Computed values

compound & symmetry & case & functional & result \\
\hline
tetragonal CaRu2As2 & I4/mmm, no. 139 & - & r2SCAN+rVV10 & enthalpy of formation -0.7 eV/atom \\
CaH2 & Fm-3m & - & PBE+D3(BJ) & bulk modulus B0 47 GPa \\
rock salt strontium sulphide & Fm-3m, no. 225 & uniaxial strain ε = -0.5% along [001] & PBEsol on HSE06 bands + SOC & direction-averaged μe at 300 K 56.37 cm2/V·s; electron mobility along the stress direction at 300 K 55.89 cm2/V·s; μn (⊥ stress, avg., 300 K) 56.60 cm2/V·s \\
trigonal V2SSe2 & P-3m1, no. 164 & external pressure of 3 GPa & rSCAN & calculated E_gap 0.0 eV \\